DFT results

Crystal	Space group	Functional	Result
Cu21Ir2Ag	P2/m	r2SCAN	conventional cell volume (Z = 1) 287.8 Å³
chalcopyrite silver indium diselenide	-	PBEsol+D3(BJ)	unit cell volume 421.9 Å³; number of formula units Z 4
HgCdTl4Si2S8	P-42m	PBEsol	conventional cell volume 379.4 Å³; number of atoms in the cell 16; volume per atom 23.71 Å³
C26H34Br4Ru2	P-1	r²SCAN+rVV10	unit cell volume 658.7 Å³; number of atoms in the cell 66
Fe3MnY4O12	P21/c	r2SCAN	cell volume V (Z = 2) 448.8 Å³
α-quartz silicon dioxide	P3221	LDA	conventional cell volume (9 atoms) 109.1 Å³
LiCaAs	P-6m2	PBEsol	unit-cell volume 62.92 Å³; number of formula units Z 1
Al2PbS4	I422	HSE06	cell volume V 325.0 Å³; number of atoms in the cell 14
C16H22O8	P-1	HSE06+D3(BJ)	conventional cell volume 422.1 Å³; number of atoms in the cell 46; volume per atom 9.177 Å³
Ta6Ba4O19	I23	r2SCAN	volume of the unit cell (58 atoms) 889.7 Å³
SnGa3Ba2	Fmmm	r2SCAN	cell volume V 1460 Å³; number of formula units Z 8; volume per atom 30.42 Å³
Ru2MoSi	P4/mmm	r2SCAN	conventional cell volume 53.87 Å³; number of atoms in the cell 4; volume per atom 13.47 Å³
Ti2Ag2P2S11	Pnma	r²SCAN+rVV10	unit cell volume (Z = 4) 1397 Å³
Mn12Ge5	R32	r2SCAN	cell volume (hexagonal axes, Z = 3) 751.2 Å³; volume per atom 14.73 Å³
Gd3InC	Pm-3m	r2SCAN	conventional cell volume (Z = 1) 123.5 Å³
AuLaCa2	Pnma	r2SCAN	conventional cell volume 533.0 Å³; number of formula units Z 4
GdGaO3	C2/m	SevenNet-0 (machine-learned potential)	unit cell volume 260.5 Å³; number of atoms in the cell 20
Zn3Cd3Se3Te2S	Cm	revPBE	unit cell volume 700.7 Å³; number of formula units Z 2
Y5Fe2O12	C2/m	PBE+U	unit cell volume 484.9 Å³; number of atoms in the cell 38; volume per atom 12.76 Å³
NiLa2Sb	Amm2	r²SCAN+rVV10	unit-cell volume 218.8 Å³; number of formula units Z 2; volume per atom 27.35 Å³
La3Y4Ag	P4/mmm	r2SCAN	volume of the unit cell (Z = 1) 260.5 Å³; volume per atom 32.56 Å³
NH7F4	R3c	r²SCAN+rVV10	unit cell volume (hexagonal axes) 581.0 Å³; number of atoms in the cell 72
Y3La5Se8	R-3m	r²SCAN+rVV10	cell volume (hexagonal axes) 1266 Å³; number of atoms in the cell 48
triphylite (LFP)	-	HSE06	unit cell volume 291.2 Å³; number of atoms in the cell 28